P-421c Pd4S(110) on P-6m2 WC(10-10), fit 2
functional: r²SCAN+rVV10
work of separation: 3.85 J/m²
shortest distance across: 1.98 Å
contact potential: -0.694 eV